* Pd8Ga2P (C2/m): DFT-r2SCAN mean Bader basin volume (Pd) 16.1 Å³, mean Bader basin volume (Ga) 11.3 Å³, mean Bader basin volume (P) 12.2 Å³
* La$_2$Sn$_2$Sr (No. 127): DFT-r2SCAN mean Bader basin volume (Sr) 22.5 Å³, mean Bader basin volume (La) 30.6 Å³, mean Bader basin volume (Sn) 42.3 Å³
* Cd$_2$KP$_3$Zn$_2$ (No. 166): DFT-r2SCAN mean Bader basin volume (K) 21.1 Å³, mean Bader basin volume (Cd) 21.1 Å³, mean Bader basin volume (Zn) 15.5 Å³, mean Bader basin volume (P) 28.4 Å³
* Ag$_2$Ba$_6$IrPt (No. 146): DFT-r2SCAN mean Bader basin volume (Ba) 36.7 Å³, mean Bader basin volume (Ir) 44.1 Å³, mean Bader basin volume (Pt) 44.5 Å³, mean Bader basin volume (Ag) 55.0 Å³